ScWB4 (space group P2/m), temperature: 600, bands: hse06, doping: 20 / r²SCAN's bands fitted to HSE06's (with spin-orbit coupling) / bandgap of the input band structure (HSE06 with spin-orbit coupling, negative if the bands overlap) -0.12 eV
Li3Ti5Co3Ni2Ge5 (space group I-4m2), temperature: 600, bands: hse06, doping: 21 / r²SCAN's bands fitted to HSE06's (with spin-orbit coupling) / bandgap of the input band structure (HSE06 with spin-orbit coupling, negative if the bands overlap) 1.25 eV